crystal	symmetry	system	method	result
HfZr5C4	No. 12	compare: mixture	LDA	volume in the local-density approximation 14.80 Å³ per atom; formation energy in the local density approximation -0.776 eV per atom
Li2Ca9Ni2Pd5N4	No. 25	compare: mixture	LDA	volume in the local-density approximation 16.94 Å³ per atom; formation energy in the local density approximation -0.749 eV per atom; highest LDA on-site magnetic moment 0.41 μ_B